Rb3Ce3MgSe8 (R-3m); r²SCAN+rVV10; μ_0M_s 0.024 T; electron spin polarisation at ε_F 100 %